Crystal  Functional  Remark  Result
WSeS on ZrS2  r²SCAN+rVV10 with HSE06 band edges  -  conduction band offset Ec(WSeS) − Ec(ZrS2) 0.989 eV
ScOBr on ZrNI  r²SCAN+rVV10 with HSE06 band edges  -  conduction band offset Ec(ScOBr) − Ec(ZrNI) 0.925 eV
InSe on HgI2  r²SCAN+rVV10 with HSE06 band edges  -  conduction band offset Ec(InSe) − Ec(HgI2) -0.192 eV
BiOCl on HfNI  r²SCAN+rVV10 with HSE06 band edges  -  conduction band offset Ec(BiOCl) − Ec(HfNI) -0.852 eV
1L-HfS2/1L-BiI3  r²SCAN+rVV10 with HSE06 band edges  -  conduction band offset Ec(HfS2) − Ec(BiI3) -0.223 eV
1L-HfNBr/1L-GaGeTe  r²SCAN+rVV10 with HSE06 band edges  -  conduction band offset Ec(HfNBr) − Ec(GaGeTe) -0.355 eV
1L-PtSe2/1L-GeSe  r²SCAN+rVV10 with HSE06 band edges  -  conduction band offset Ec(PtSe2) − Ec(GeSe) -0.777 eV
1L-MoTeS/1L-ZrS2  r²SCAN+rVV10 with HSE06 band edges  -  conduction band offset Ec(MoTeS) − Ec(ZrS2) 0.244 eV
1L-GaS/1L-WSi2N4  r²SCAN+rVV10 with HSE06 band edges  -  conduction band offset Ec(GaS) − Ec(WSi2N4) -0.559 eV
1L-ScOBr/1L-MoO3  r²SCAN+rVV10 with HSE06 band edges  -  conduction band offset Ec(ScOBr) − Ec(MoO3) 3.29 eV
BiOCl on SnSe2  r²SCAN+rVV10 with HSE06 band edges  -  conduction band offset Ec(BiOCl) − Ec(SnSe2) 0.372 eV
1L-In2Se3-tet/1L-WTeSe  r²SCAN+rVV10 with HSE06 band edges  -  conduction band offset Ec(In2Se3-tet) − Ec(WTeSe) -0.0538 eV
1L-WTeSe/1L-HfS2  r²SCAN+rVV10 with HSE06 band edges  -  conduction band offset Ec(WTeSe) − Ec(HfS2) 0.907 eV
1L-GeI2/1L-HfS3  r²SCAN+rVV10 with HSE06 band edges  -  conduction band offset Ec(GeI2) − Ec(HfS3) 1.035 eV
1L-SnS2/1L-phosphorene  r²SCAN+rVV10 with HSE06 band edges  unreliable, as it has next to no gap  conduction band offset Ec(SnS2) − Ec(phosphorene) -0.934 eV
1L-BiOBr/1L-PtO2  r²SCAN+rVV10 with HSE06 band edges  -  conduction band offset Ec(BiOBr) − Ec(PtO2) -0.0113 eV
1L-MoSi2N4/1L-ZrSeS  r²SCAN+rVV10 with HSE06 band edges  -  conduction band offset Ec(MoSi2N4) − Ec(ZrSeS) 1.328 eV
1L-SnO/1L-ZrNCl  r²SCAN+rVV10 with HSE06 band edges  -  conduction band offset Ec(SnO) − Ec(ZrNCl) 2.38 eV
1L-Cu2WS4/1L-GaSe  r²SCAN+rVV10 with HSE06 band edges  -  conduction band offset Ec(Cu2WS4) − Ec(GaSe) -0.503 eV
1L-WSe2/1L-Cu2WS4  r²SCAN+rVV10 with HSE06 band edges  -  conduction band offset Ec(WSe2) − Ec(Cu2WS4) 0.315 eV
1L-HfSSe/1L-MoS2  r²SCAN+rVV10 with HSE06 band edges  -  conduction band offset Ec(HfSSe) − Ec(MoS2) -0.621 eV
1L-ZrNI/1L-ZrSSe  r²SCAN+rVV10 with HSE06 band edges  -  conduction band offset Ec(ZrNI) − Ec(ZrSSe) 0.711 eV
1L-HfSeS/1L-ZrSe2  r²SCAN+rVV10 with HSE06 band edges  -  conduction band offset Ec(HfSeS) − Ec(ZrSe2) 0.180 eV